Computed values

Formula & Space group & Method & Longitudinal modulus, as AMSET was given it [GPa] \\
\hline
Cd2ZnAsI3 & Pm & strained cells' stresses (r²SCAN+rVV10) & 32 \\
AgZn$_2$BO$_4$ & No. 121 & strained cells' stresses (r²SCAN) & 230 \\